We ran r2SCAN+U on K2FeVF6 (space group I4/mmm) and found that its magnetic moment per formula unit is 0.00 μB.
When Cs7K2Ag3As2I6 (space group R-3m) is calculated with r2SCAN+rVV10, the total magnetic moment is 0.00 μB per formula unit.
When HfTiNb4 (space group P4/mmm) is calculated with r2SCAN, the net magnetic moment is 0.00 μB/formula unit.
When KMnSi2O6 (space group C2/c) is calculated with PBE+U, the net magnetisation is 4.0 μB per formula unit.
We ran r2SCAN on Ni4AlSi3 (space group R3) and found that its total magnetic moment is 0.00 μB per formula unit.
We ran r2SCAN on YRhPtSi2 (space group P4/nmm) and found that its net moment is 0.00 μB/formula unit.
When Ca2AuN (space group Cmcm) is calculated with r2SCAN, the magnetic moment per formula unit is 0.00 μB.
We ran PBEsol+SOC on GdAgSe2 (space group I41md) (remark: other calculations of this phase find no net moment) and found that its net magnetic moment is 6.95 μB/formula unit.
When B3 zinc oxide is calculated with HSE06, the total spin moment per formula unit is 0.00 μB.
We ran optB86b-vdW on PdSi2Se5 (space group Cm) and found that its magnetic moment per formula unit is 0.00 μB.
We ran PBEsol on MnCrSi2 (space group P21) and found that its magnetic moment is 1.55 μB/formula unit.
We ran r2SCAN+U on NiGeWO6 (space group P1) (remark: the magnetic order is undecided) and found that its net moment per formula unit is 2.00 μB.